SrMg5P4 [P-3m1]
functional: r²SCAN
electron Fröhlich coupling constant: 1.18
binding energy of the electron polaron: 45 meV
polaron-renormalized electron effective mass: 0.63 mₑ
Fröhlich coupling constant α for holes: 1.11
hole polaron stabilization energy: 42 meV
hole-polaron mass m_pol: 0.52 mₑ

intermetallic VRu5Ga4 [P4/mmm]
functional: r²SCAN
V 3d partial density of states at the Fermi level per eV per V atom: 0.24
Ru 4d partial density of states at the Fermi level per eV per Ru atom: 0.98
Ga 4s partial density of states at the Fermi level per eV per Ga atom: 0.007
Ga 4p partial density of states at the Fermi level per eV per Ga atom: 0.11

intermetallic Ti4IrZn3 [P4/mmm]
functional: GGA-PBEsol
density of states within about 0.2 eV of the Fermi energy: 0.806 states/eV per atom
G_Hill: 47.62 GPa
Young's modulus E in the Hill approximation: 129.3 GPa
single-crystal elastic constant C11: 260.2 GPa
single-crystal elastic constant C12: 60.49 GPa
single-crystal elastic constant C13: 137.8 GPa

thallium lead manganese chloride Tl2PbMnCl6 [P-1]
functional: r2SCAN+U+rVV10
largest magnetic moment from the spin density integrated over an atomic sphere: 4.46 Bohr magnetons